First-principles data

formula  space group  method  result
CoAl  R-3m  PET-OMat-S (machine-learned potential)  volume of the unit cell (hexagonal axes, Z = 3) 74.17 Å³
BaMoO4  Ia-3d  r2SCAN+U+rVV10  conventional cell volume 2726 Å³; number of formula units Z 24; volume per atom 18.93 Å³
zinc blende BP  -  r2SCAN+rVV10  unit cell volume (Z = 4) 92.88 Å³
Sc4Ti2MgZnN2  I4/mmm  TM  volume of the unit cell 326.0 Å³; number of formula units Z 2; volume per atom 16.30 Å³
BaCu2S2  P-3m1  r2SCAN meta-GGA  cell volume (5 atoms) 100.3 Å³
T′-Pr2CuO4  I4/mmm  PET-OMat-S (machine-learned potential)  unit-cell volume (Z = 2) 199.1 Å³
Ti5WZn2  I4/mmm  vdW-DF3-opt1  unit cell volume 248.0 Å³; number of atoms in the cell 16; volume per atom 15.50 Å³
Bi3InSe6  P21/m  r2SCAN+rVV10  cell volume V 584.2 Å³; number of formula units Z 2
TaCoSi2  Cmcm  r2SCAN meta-GGA  volume of the unit cell (48 atoms) 613.0 Å³; volume per atom 12.77 Å³
Mg2InCuAl3Ge2  Amm2  HSE12s  unit cell volume 327.6 Å³; number of atoms in the cell 18
Ba2Sr2Bi2S  I4/mmm  PET-OMat-S (machine-learned potential)  conventional cell volume (14 atoms) 574.7 Å³
KNaZn2As2  P-3m1  SOGGA  unit cell volume 139.3 Å³; number of formula units Z 1